rhombohedral Ge1 Na1 P1 in R3m, rhombohedral by DFT-r2SCAN => cell volume V (hexagonal axes) 196.9 Å³, number of formula units Z 3, volume per atom 21.88 Å³
hexagonal Cu3 Ni2 Y1 in P6/mmm, hexagonal by DFT-r2SCAN => cell volume V 83.28 Å³, number of formula units Z 1
monoclinic Cd2 S1 Te1 in Cm, monoclinic by DFT-PBE => cell volume V 207.4 Å³, number of formula units Z 2
L12 Fe3Ga in Pm-3m by DFT-r2SCAN => cell volume V (Z = 1) 48.87 Å³
hexagonal Au1 In1 Nb1 in P63/mmc, hexagonal by PET-OMat-S (machine-learned potential) => cell volume V (6 atoms) 115.3 Å³
rock-salt NaBr in Fm-3m, cubic by PET-OMat-S+D3(BJ) (machine-learned potential) => cell volume V 204.7 Å³, number of formula units Z 4
orthorhombic Co4 Sn1 Y1 in Cmmm, orthorhombic by HSEsol => cell volume V (Z = 2) 190.7 Å³
trigonal Al2 Co3 Ti1 in P-3m1, trigonal by PET-OMat-S (machine-learned potential) => cell volume V (Z = 1) 72.47 Å³
hexagonal Cd1 In2 O6 Sn1 in P-6m2, hexagonal by DFT-r2SCAN => cell volume V (10 atoms) 137.5 Å³, volume per atom 13.75 Å³
cubic Li1 Lu2 Pt1 in Fm-3m, cubic by DFT-PBEsol => cell volume V (Z = 4) 313.5 Å³
tetragonal C1 O2 in I-42d, tetragonal by PET-OMAD-S (machine-learned potential) => cell volume V 91.38 Å³, number of atoms in the cell 12
orthorhombic Cu2 Fe1 in Fmmm, orthorhombic by DFT-PBEsol (remark: not the ground state) => cell volume V 134.8 Å³, number of formula units Z 4, volume per atom 11.23 Å³
rhombohedral Al1 Ga1 N6 Y4 in R3, rhombohedral by PET-OMat-S+D3(BJ) (machine-learned potential) => cell volume V (hexagonal axes) 546.7 Å³, number of formula units Z 3, volume per atom 15.19 Å³
tetragonal Ga1 Nb3 Ti4 in P4/mmm, tetragonal by DFT-PBE => cell volume V 136.1 Å³, number of atoms in the cell 8
K2AgCl in Cmcm by DFT-r2SCAN => cell volume V 541.7 Å³, number of atoms in the cell 16
orthorhombic Co3 Mn2 Ni2 Pt1 in Cmmm, orthorhombic by DFT-r2SCAN => cell volume V 195.2 Å³, number of formula units Z 2